Computed values

Bi₃Mo₂O₁₂Sc (space group C2/c), temperature: 300, grain: 20, mass of: Bi, mass: 73.0
functional: Boltzmann equation in the hybrid HSE06, with Bi's mass set to 73
average lattice thermal conductivity at 300 K from the Boltzmann transport equation (HSE06, mass of one element changed): 1.58 W/(m K)
lattice thermal conductivity along the most conductive direction at 300 K from the Boltzmann transport equation (HSE06, atomic mass of one element changed): 2.20 W/(m K)
phonon thermal conductivity κph in the lowest-κ direction at 300 K, from the Boltzmann equation with the HSE06 hybrid functional and a modified mass for one element: 1.11 W/(m K)
ratio of maximum to minimum directional lattice thermal conductivity at 300 K from the Boltzmann transport equation with HSE06 and a modified atomic mass for one element: 1.98
directionally averaged lattice thermal conductivity of the isotopically pure crystal at 300 K from the Boltzmann transport equation using HSE06, with an altered atomic mass for one element: 1.58 W/(m K)
mean relative phonon linewidth at 300 K (BTE, HSE06, one element's mass changed): 3.65 %